1. CdSnSbP [I212121]: r²SCAN+rVV10 unit-cell volume 472.2 Å³, number of atoms in the cell 16, volume per atom 29.51 Å³
2. orthorhombic CoAg₃Ti₄ [C222]: DFT (PBEsol) volume of the unit cell 247.6 Å³, number of atoms in the cell 16, volume per atom 15.48 Å³
3. Co2FeAl [Fm-3m]: r2SCAN meta-GGA cell volume 181.1 Å³, number of formula units Z 4, volume per atom 11.32 Å³
4. tetragonal Zr₂CuAs₃ [P-4m2]: PET-OMat-S (machine-learned potential) cell volume (Z = 1) 112.1 Å³, volume per atom 18.68 Å³